First-principles data

According to r2SCAN+U, gadolinium orthoferrite (Pnma) has a hole mass (along a) of 2.2 m_e, a hole mass (along b) of 2.2 m_e and a hole mass (along c) of 2.3 m_e. According to DFT-r2SCAN, the lead indium sulfide PbIn₂S₄ (Pnma) has a hole mass (along b) of 1.3 m_e, a hole mass (along c) of 2.1 m_e and a hole mass (along a) of 2.5 m_e. At the DFT-r2SCAN level, Ca₂MgTeO₆ (C2/m) shows a hole mass (along b) of 1.3 m_e, a hole mass (at 2° from c) of 1.5 m_e and a hole mass (at 2° from the normal to the bc plane) of 13 m_e. According to r2SCAN+rVV10, KLa2CuSe4 (Cmcm) has a hole mass (along a) of 0.58 m_e, a hole mass (along c) of 2.2 m_e and a hole mass (along b) of 10 m_e. According to r2SCAN+rVV10, ordered CdSnSb₀.₅P₁.₅ (C2) has a hole mass (at 12° from the normal to the bc plane) of 0.31 m_e, a hole mass (along b) of 0.40 m_e and a hole mass (at 12° from c) of 0.47 m_e. At the r2SCAN+rVV10 level, SrMnGe₂S₆ (C2/c) shows a hole mass (at 14° from a) of 1.3 m_e, a hole mass (at 14° from the normal to the ab plane) of 5.2 m_e and a hole mass (along b) of 22 m_e. According to DFT-r2SCAN, the rubidium iridium silver hydride Rb₂IrAgH₆ (P-3m1) has a hole mass (along c) of 4.6 m_e. At the r2SCAN+U level, Mg30CoMnO32 (P4/mmm) shows a hole mass (in the ab plane) of 27 m_e and a hole mass (along c) of 1.8 m_e. At the r2SCAN+rVV10 level, GdSbTe3 (R3m) shows a hole mass (in the ab plane) of 0.63 m_e and a hole mass (along c) of 0.51 m_e. At the r2SCAN+rVV10 level, Ga₄SiSe₇ (Pc) shows a hole mass (along b) of 1.4 m_e, a hole mass (at 18° from c) of 1.6 m_e and a hole mass (at 18° from the normal to the bc plane) of 11 m_e. According to r2SCAN+U, the cobalt manganese oxide CoMnO₄ (C2/c) has a hole mass (at 10° from the normal to the ab plane) of 2.3 m_e, a hole mass (along b) of 10 m_e and a hole mass (at 10° from a) of 11 m_e. At the DFT-r2SCAN level, the sodium barium cerium fluoride Na₂BaCeF₈ (I-4m2) shows a hole mass (in the ab plane) of 4.7 m_e and a hole mass (along c) of 12 m_e. At the r2SCAN+rVV10 level, ordered Cs₀.₅Rb₁.₅Se (Pmc2₁) shows a hole mass (along a) of 1.6 m_e, a hole mass (along c) of 3.9 m_e and a hole mass (along b) of 5.0 m_e. At the r2SCAN+rVV10 level, C₁₆H₁₄N₄OS (P-1) shows a hole mass (at 4° from [110]) of 2.8 m_e, a hole mass (at 22° from [1−10]) of 29 m_e and a hole mass (at 12° from c) of 43 m_e. At the r2SCAN+rVV10 level, the cesium thallium calcium chloride Cs₂TlCa₂Cl₇ (I4/mmm) shows a hole mass (in the ab plane) of 3.3 m_e. At the r2SCAN+U+rVV10 level, the strontium manganese bromide Sr₂MnBr₆ (P2₁/c) shows a hole mass (at 7° from the normal to the ab plane) of 3.3 m_e and a hole mass (at 7° from a) of 25 m_e.